Computed values

AgCuI2Br6 (P-1) was studied in r2SCAN+rVV10, where its E above hull equals 37 meV/atom, its cohesive energy per atom equals 2.12 eV atom⁻¹, its D(EF) equals 0.23 per eV per atom, its γ_bare equals 5.3 mJ/(mol K²), its crystallographic density Dx equals 5.20 g/cc and its heat of formation with spin-orbit effects included equals -0.214 eV atom⁻¹.

Ta5Cu4Si4 (I4/m) was studied in r2SCAN, where its E above hull equals 0.0 meV/atom, its cohesive energy per atom equals 6.18 eV atom⁻¹, its D(EF) equals 0.25 per eV per atom, its γ_bare equals 7.7 mJ/(mol K²), its crystallographic density Dx equals 11.49 g/cc and its heat of formation with spin-orbit effects included equals -0.489 eV atom⁻¹.

Ni3RhGa4 intermetallic (I4/mmm) was studied in r2SCAN, where its E above hull equals 60 meV/atom, its cohesive energy per atom equals 4.27 eV atom⁻¹, its D(EF) equals 0.46 per eV per atom, its γ_bare equals 8.56 mJ/(mol K²) and its crystallographic density Dx equals 9.32 g/cc.

YRuRhP2 (yttrium ruthenium rhodium phosphide) (I-4m2) was studied in r2SCAN, where its E above hull equals 42 meV/atom, its cohesive energy per atom equals 5.68 eV atom⁻¹, its D(EF) equals 0.36 per eV per atom, its γ_bare equals 4.30 mJ/(mol K²) and its crystallographic density Dx equals 7.65 g/cc.

Within r2SCAN, Mo2ThSi2C (P4/mmm) is found to have an E above hull of 0.0 meV/atom, a cohesive energy per atom of 6.24 eV atom⁻¹, a D(EF) of 0.41 per eV per atom, a γ_bare of 5.82 mJ/(mol K²), a crystallographic density Dx of 8.51 g/cc and a heat of formation with spin-orbit effects included of -0.545 eV atom⁻¹.

Within r2SCAN, LaPdGa4 intermetallic (Cmcm) is found to have an E above hull of 64 meV/atom, a cohesive energy per atom of 3.88 eV atom⁻¹, a D(EF) of 0.30 per eV per atom, a γ_bare of 4.20 mJ/(mol K²) and a crystallographic density Dx of 7.51 g/cc.

Hf3RuAl3Si2 (hafnium ruthenium aluminum silicide) (P-62m) was studied in r2SCAN, where its E above hull equals 76 meV/atom, its cohesive energy per atom equals 5.75 eV atom⁻¹, its D(EF) equals 0.55 per eV per atom, its γ_bare equals 11.61 mJ/(mol K²), its crystallographic density Dx equals 8.68 g/cc and its heat of formation with spin-orbit effects included equals -0.694 eV atom⁻¹.

Y2PdCu2 (C2/m) was studied in r2SCAN, where its E above hull equals 55 meV/atom, its cohesive energy per atom equals 4.49 eV atom⁻¹, its D(EF) equals 0.62 per eV per atom, its γ_bare equals 7.30 mJ/(mol K²) and its crystallographic density Dx equals 6.82 g/cc.